Calculated properties

At the r²SCAN level, ScP₃O₉ (Cc) shows a density ρ of 2.70 g/cc, a ΔE vs. competing phases of 8 meV per atom and a cohesive energy of the solid of 5.74 eV atom⁻¹. In the lab, ScP3O9 (I-43d) shows a density of 2.53 g/cm³ (calculated from X-ray cell).

At the r2SCAN+rVV10 level, PdTaY₂S₆ (P2₁/m) shows a density ρ of 5.93 g/cc, a ΔE vs. competing phases of 180 meV per atom, a cohesive energy of the solid of 5.49 eV atom⁻¹ and a total density of states (TDOS) at E_F of 0.29 per eV per atom.

According to r²SCAN, BiSbTeSe₂ (R3m) has a density ρ of 6.57 g/cc, a ΔE vs. competing phases of 1 meV per atom and a cohesive energy of the solid of 2.74 eV atom⁻¹.

According to a learned potential, amorphous silicon aluminum strontium oxynitride (Al/(Si+Al+Sr) = 0.29, Sr/(Si+Al+Sr) = 0.05, N/(N+O) = 0.1) has a density ρ of 2.589 g/cc, a number density of 73.221 atoms/nm³ and an average cation CN of 4.207.